[r²SCAN+rVV10] BaSc2Sb2O in P4/mmm, no. 123: avg. Bader charge (Ba) = 1.35 e, avg. Bader charge (Sc) = 1.67 e, avg. Bader charge (Sb) = -1.62 e, avg. Bader charge (O) = -1.45 e
[r²SCAN+rVV10] BaAu2Se2 in I41/amd: avg. Bader charge (Ba) = 1.48 e, avg. Bader charge (Au) = -0.06 e, avg. Bader charge (Se) = -0.68 e
[r²SCAN] Mg8Ir2Bi in Cm, no. 8: avg. Bader charge (Mg) = 1.47 e, avg. Bader charge (Ir) = -4.60 e, avg. Bader charge (Bi) = -2.56 e
[r²SCAN] La(SeH)2Cl in P21/m: avg. Bader charge (La) = 1.98 e, avg. Bader charge (H) = -0.08 e, avg. Bader charge (Se) = -0.54 e, avg. Bader charge (Cl) = -0.76 e
[r²SCAN] Ca2Pt4AgSb3 in P-4m2, no. 115: avg. Bader charge (Ca) = 1.49 e, avg. Bader charge (Pt) = -1.02 e, avg. Bader charge (Ag) = 0.00 e, avg. Bader charge (Sb) = 0.37 e
[r²SCAN] Li2AgAl in F-43m, no. 216: avg. Bader charge (Li) = 0.84 e, avg. Bader charge (Ag) = -1.89 e, avg. Bader charge (Al) = 0.20 e
[r²SCAN] Ac2Pt3GaSi4 in P-4m2: avg. Bader charge (Ac) = 1.75 e, avg. Bader charge (Pt) = -1.64 e, avg. Bader charge (Ga) = 0.01 e, avg. Bader charge (Si) = 0.35 e
[r²SCAN] Ag2Sc2HfS6 in P-31m: avg. Bader charge (Ag) = 0.52 e, avg. Bader charge (Sc) = 1.85 e, avg. Bader charge (Hf) = 2.24 e, avg. Bader charge (S) = -1.16 e
[r²SCAN] La4FeIn in Immm, no. 71: avg. Bader charge (La) = 0.78 e, avg. Bader charge (Fe) = -1.30 e, avg. Bader charge (In) = -1.81 e
[r²SCAN] PaCo2Ir in P4/mmm: avg. Bader charge (Pa) = 1.38 e, avg. Bader charge (Co) = -0.14 e, avg. Bader charge (Ir) = -1.11 e
[r²SCAN] Sc2Pt3Cu4 in C2/m, no. 12: avg. Bader charge (Sc) = 1.64 e, avg. Bader charge (Pt) = -1.02 e, avg. Bader charge (Cu) = -0.05 e
[r²SCAN] La3MgGa2 in P-3m1, no. 164: avg. Bader charge (La) = 1.06 e, avg. Bader charge (Mg) = 0.04 e, avg. Bader charge (Ga) = -1.61 e
[r²SCAN+rVV10] Cs4P3 in Cmcm, no. 63: avg. Bader charge (Cs) = 0.69 e, avg. Bader charge (P) = -0.93 e
[r²SCAN+rVV10] Y7C2Bi3 in Cmmm, no. 65: avg. Bader charge (Y) = 1.48 e, avg. Bader charge (C) = -2.37 e, avg. Bader charge (Bi) = -1.88 e
[r²SCAN] MgRh4Zn2Sn in P4/mmm: avg. Bader charge (Mg) = 1.60 e, avg. Bader charge (Rh) = -0.81 e, avg. Bader charge (Zn) = 0.41 e, avg. Bader charge (Sn) = 0.81 e
[r²SCAN] MgHfAu2 in P4/mmm, no. 123: avg. Bader charge (Mg) = 1.60 e, avg. Bader charge (Hf) = 1.63 e, avg. Bader charge (Au) = -1.62 e
[r²SCAN] Cd2(PO4)(OH) in P-1, no. 2: avg. Bader charge (Cd) = 1.39 e, avg. Bader charge (H) = 0.61 e, avg. Bader charge (P) = 3.86 e, avg. Bader charge (O) = -1.45 e
[r²SCAN] LaRhAg2 in I4/mmm: avg. Bader charge (La) = 1.37 e, avg. Bader charge (Rh) = -0.84 e, avg. Bader charge (Ag) = -0.26 e
[r²SCAN] K2Cr3As3 in Amm2, no. 38: avg. Bader charge (K) = 0.78 e, avg. Bader charge (Cr) = 0.68 e, avg. Bader charge (As) = -1.20 e
[r²SCAN] ScZrF6 in Fm-3m, no. 225: avg. Bader charge (Sc) = 2.13 e, avg. Bader charge (Zr) = 2.55 e, avg. Bader charge (F) = -0.78 e
[r²SCAN+rVV10] ThHTeI in R3m: avg. Bader charge (Th) = 2.08 e, avg. Bader charge (H) = -0.61 e, avg. Bader charge (Te) = -0.90 e, avg. Bader charge (I) = -0.57 e
[r²SCAN+U] CoPO4 in I-4: avg. Bader charge (Co) = 1.79 e, avg. Bader charge (P) = 3.89 e, avg. Bader charge (O) = -1.42 e
[r²SCAN+rVV10] AgGaI4 in I-4, no. 82: avg. Bader charge (Ag) = 0.33 e, avg. Bader charge (Ga) = 1.04 e, avg. Bader charge (I) = -0.34 e
[r²SCAN] Ca3Ni4Al7 in C2/m, no. 12: avg. Bader charge (Ca) = 1.32 e, avg. Bader charge (Ni) = -2.36 e, avg. Bader charge (Al) = 0.78 e